First-principles data

compound & symmetry & method & elastic modulus C$_{33}$ [GPa] & elastic modulus C$_{44}$ [GPa] & elastic modulus C$_{66}$ [GPa] \\
\hline
chalcopyrite ZnGeP$_2$ & I$\bar{4}$2d & r2SCAN+D3 & 139 & 72.8 & 71.7 \\